We ran PBEsol on Cd4S2SeTe (P-4m2) and found that its softest optical mode frequency at q = 0 (negative if unstable) is 31.93 cm⁻¹, its average lattice thermal conductivity at 300 K is 4.554 W/(m·K), its in-plane (⊥ c) lattice thermal conductivity at 300 K is 5.034 W/(m·K), its κph ∥ c at 300 K is 3.593 W/(m·K) and its mean phonon thermal conductivity κph at 300 K, excluding phonon-isotope scattering is 4.624 W/(m·K).
We ran SevenNet-l3i5 (machine-learned potential) on Sc3HfAl2C2 (P3m1) and found that its softest optical mode frequency at q = 0 (negative if unstable) is 62.21 cm⁻¹.